With r2SCAN meta-GGA, we obtain for intermetallic CoInSn2 (C2/m, No. 12) a unit cell volume (Z = 4) of 341.9 Å³ and a volume per atom of 21.37 Å³.
Calculations on intermetallic Ti2IrAl5 (C2/m, No. 12) with TM yield a unit cell volume of 242.4 Å³ and a number of atoms in the cell of 16.
With rigid-ion Morse (force field), we obtain for Ba4CaO5 (I4/m) a unit cell volume of 385.5 Å³, a number of atoms in the cell of 20 and a volume per atom of 19.27 Å³.
Calculations on SrLaAlVO6 (I-4) with HSE06 hybrid DFT yield a unit cell volume of 222.0 Å³ and a number of formula units Z of 2.
Calculations on intermetallic SrPdPtBi2 (P21/m, No. 11) with r²SCAN+rVV10 yield a unit cell volume (Z = 2) of 251.4 Å³.
Calculations on intermetallic Ba2AuIn3 (Cm, No. 8) with CHGNet 0.3.0 (machine-learned potential) yield a unit cell volume of 386.5 Å³, a number of formula units Z of 2 and a volume per atom of 32.21 Å³.
Calculations on LuNaSSe (I41md) with DFT (PBE) yield a unit cell volume of 368.8 Å³, a number of atoms in the cell of 16 and a volume per atom of 23.05 Å³.
Calculations on Hf7N8 (hafnium nitride) (R-3m, No. 166) with r²SCAN+rVV10 yield a unit cell volume (hexagonal axes, 45 atoms) of 529.6 Å³.